Simulation summary

HfPt2Ni (P4/mmm) was studied in DFT-LDA, where its unit-cell volume equals 57.65 Å³ and its number of atoms in the cell equals 4.
Sr$_6$IrRhC$_6$P$_4$N$_2$ (Pm, #6) was studied in PET-OMat-S (machine-learned potential), where its unit-cell volume (Z = 1) equals 438.3 Å³.
Ga$_2$SeS (P$\bar{6}$m2, #187) was studied in PET-OMAD-S+D3(BJ) (machine-learned potential), where its unit-cell volume equals 172.7 Å³ and its number of formula units Z equals 2.
Within optB88-vdW, Mg$_4$PCl$_5$ (P$\bar{6}$2m, #189) is found to have a unit-cell volume (10 atoms) of 250.4 Å³ and a volume per atom of 25.04 Å³.
Within revPBE, In$_3$Sn (I4/mmm, #139) is found to have a unit-cell volume (8 atoms) of 232.5 Å³ and a volume per atom of 29.07 Å³.
antifluorite dilithium telluride was studied in DFT (PBEsol), where its unit-cell volume (12 atoms) equals 267.9 Å³.
tribarium tungstate (R$\bar{3}$, #148) was studied in vdW-DF3-opt1, where its unit-cell volume (hexagonal axes, 60 atoms) equals 1095 Å³ and its volume per atom equals 18.25 Å³.
Within r2SCAN meta-GGA, orthorhombic platinum monogermanide is found to have a unit-cell volume (8 atoms) of 131.4 Å³.
Zn$_4$S$_2$SeTe (P3m1, #156) was studied in DFT (PBE), where its unit-cell volume (8 atoms) equals 185.5 Å³.
BiMnRuO6 (P42nm) was studied in r2SCAN meta-GGA, where its unit-cell volume equals 208.4 Å³ and its number of formula units Z equals 2.
MgHfN$_2$ (P3m1, #156) was studied in DFT (PBEsol), where its unit-cell volume equals 49.30 Å³ and its number of atoms in the cell equals 4.
Within r2SCAN meta-GGA, zinc-blende MgSe (F-43m) is found to have a unit-cell volume of 210.3 Å³ and a number of atoms in the cell of 8.
Mg4Ag11Be (Amm2) was studied in r2SCAN meta-GGA, where its unit-cell volume (64 atoms) equals 1089 Å³.
Within EAM (force field), CoNi$_2$Fe$_3$ (P3m1, #156) is found to have a unit-cell volume (6 atoms) of 68.96 Å³.
antifluorite dimagnesium germanide (Fm$\bar{3}$m, #225) was studied in DFT (PBEsol), where its unit-cell volume equals 258.2 Å³ and its number of formula units Z equals 4.
Within optB88-vdW, 1T-platinum disulphide (P$\bar{3}$m1, #164) is found to have a unit-cell volume (Z = 1) of 56.40 Å³.
Ca$_2$HfNb$_3$Ir$_4$ (C222, #21) was studied in r2SCAN meta-GGA, where its unit-cell volume equals 418.2 Å³ and its number of atoms in the cell equals 20.
Within r²SCAN+rVV10, K4PtTe2 (R-3m) is found to have a unit-cell volume (hexagonal axes, 21 atoms) of 801.6 Å³ and a volume per atom of 38.17 Å³.
Zr$_4$Ir$_4$Si$_3$Ge (Pm, #6) was studied in HSE06 hybrid DFT, where its unit-cell volume equals 192.8 Å³, its number of atoms in the cell equals 12 and its volume per atom equals 16.07 Å³.
Within r2SCAN meta-GGA, EuZr(BO$_3$)$_2$ (P2$_1$/m, #11) is found to have a unit-cell volume of 227.0 Å³ and a number of formula units Z of 2.
Cu$_3$Co$_9$O$_{16}$ (C222, #21) was studied in r2SCAN meta-GGA, where its unit-cell volume (56 atoms) equals 516.3 Å³.
Within rVV10, Cu$_2$CdHfO$_4$ (P4mm, #99) is found to have a unit-cell volume (8 atoms) of 102.3 Å³.
PrPt$_2$ (Fd$\bar{3}$m, #227) was studied in r2SCAN meta-GGA, where its unit-cell volume (Z = 8) equals 472.8 Å³ and its volume per atom equals 19.70 Å³.
Within DFT (PBEsol), orthorhombic tridymite (SiO2) (C2221) is found to have a unit-cell volume (24 atoms) of 369.2 Å³ and a volume per atom of 15.38 Å³.